Simulation summary

Al2Se2Te in I41md, at 8 GPa by DFT-PBEsol -> average lattice thermal conductivity at 300 K 2.081 W m⁻¹ K⁻¹, lattice thermal conductivity κ_⊥ (normal to c) at 300 K 2.097 W m⁻¹ K⁻¹, c-axis κ_lat at 300 K 2.049 W m⁻¹ K⁻¹, mean κ_lat of the monoisotopic crystal at T = 300 K 2.112 W m⁻¹ K⁻¹
hexagonal LiO in P63/mmc by PET-OMat-S (machine-learned potential) -> average lattice thermal conductivity at 300 K 5.258 W m⁻¹ K⁻¹, lattice thermal conductivity κ_⊥ (normal to c) at 300 K 5.434 W m⁻¹ K⁻¹, c-axis κ_lat at 300 K 4.908 W m⁻¹ K⁻¹, mean κ_lat of the monoisotopic crystal at T = 300 K 5.306 W m⁻¹ K⁻¹